Crystal, Symmetry, Functional, Remark, Result
Cr, Im-3m, PBEsol, doubtful, volume of the unit cell (2 atoms) 22.24 Å³; volume per atom 11.12 Å³
CaO, Pm-3m, r²SCAN+rVV10, -, unit-cell volume 24.20 Å³; number of atoms in the cell 2
Mg2AlGa3S4Se4, P1, PBEsol, -, volume of the unit cell (14 atoms) 327.0 Å³; volume per atom 23.36 Å³
ScIr3B2, P6/mmm, PET-OMat-S (machine-learned potential), -, unit cell volume (Z = 1) 78.45 Å³